First-principles data

With MACE-MPA-0 (machine-learned potential), we obtain for Cu2AgZn (P4/mmm) a lowest optical phonon at the zone centre (negative if imaginary) of 107.2 cm⁻¹. Calculations on VIr2Rh (P4/mmm) (+1% biaxial strain in the (110) plane) with HSE06 yield a lowest optical phonon at the zone centre (negative if imaginary) of 78.97 cm⁻¹. Calculations on BeS (P-3m1) (-3% biaxial strain in the (0001) plane) with rVV10 yield a lowest optical phonon at the zone centre (negative if imaginary) of 163.3 cm⁻¹. With r2SCAN+D4, we obtain for RbMgTlF4 (I4mm) (+1.2% biaxial strain in the (001) plane) a lowest optical phonon at the zone centre (negative if imaginary) of 52.08 cm⁻¹, a mean electronic relative permittivity of 2.614, a long-wavelength refractive index (mean over directions) of 1.617 and a birefringence (extraordinary less ordinary index) of -0.049. Calculations on CsNO2 (Imm2) with SevenNet-0 (machine-learned potential) yield a lowest optical phonon at the zone centre (negative if imaginary) of 79.36 cm⁻¹. With PET-OMat-S (machine-learned potential), we obtain for NbMoRuCo (F-43m) a lowest optical phonon at the zone centre (negative if imaginary) of 111.3 cm⁻¹. With PBEsol, we obtain for ScCuPb (F-43m) (on the lattice of ScAuPb) a lowest optical phonon at the zone centre (negative if imaginary) of 126.5 cm⁻¹. Calculations on BiAsO4 (Pbcn) with r²SCAN yield a lowest optical phonon at the zone centre (negative if imaginary) of 15.52 cm⁻¹, a mean electronic relative permittivity of 4.843 and a long-wavelength refractive index (mean over directions) of 2.201. Experiment gives BiAsO4 (tetrarooseveltite, scheelite type, I41/a) a refractive index of 2.2 (at 589 nm, mean index). Calculations on Y2S3 (Fddd) with r²SCAN yield a lowest optical phonon at the zone centre (negative if imaginary) of 53.21 cm⁻¹, a mean electronic relative permittivity of 5.358 and a long-wavelength refractive index (mean over directions) of 2.315. Measurements on Y2S3 (P21/m) find a refractive index of 2.61 (at 589 nm, only one index listed). With PBEsol, we obtain for LuPd4In (F-43m) (on the lattice of LuCu4In) a lowest optical phonon at the zone centre (negative if imaginary) of -76.39 cm⁻¹. Calculations on Co3NiMn4 (Im-3m) with PBEsol yield a lowest optical phonon at the zone centre (negative if imaginary) of 164.2 cm⁻¹. Calculations on Zr3NbPd8 (C2/m) with PET-MAD-S 1.6 (machine-learned potential) yield a lowest optical phonon at the zone centre (negative if imaginary) of -42.54 cm⁻¹. Calculations on Cu2SnTe3 (Imm2) (+1.6% biaxial strain in the (001) plane) with PBEsol yield a lowest optical phonon at the zone centre (negative if imaginary) of 45.62 cm⁻¹. Calculations on RuRhCo (I4mm) with PET-OMat-S (machine-learned potential) yield a lowest optical phonon at the zone centre (negative if imaginary) of 149.3 cm⁻¹. With PET-OMAD-S (machine-learned potential), we obtain for Ag2CuVTe4 (P-42m) a lowest optical phonon at the zone centre (negative if imaginary) of 36.86 cm⁻¹, a mean lattice thermal conductivity at 300 K of 0.983 W/(m K), a lattice thermal conductivity across the c axis at 300 K of 0.868 W/(m K), a lattice thermal conductivity along the c axis at 300 K of 1.213 W/(m K) and a mean lattice thermal conductivity at 300 K with a single isotope of each element of 0.986 W/(m K). Calculations on Cs2PbCl2At2 (I4/mmm) with PET-MAD-S 1.6 (machine-learned potential) yield a lowest optical phonon at the zone centre (negative if imaginary) of 28.82 cm⁻¹.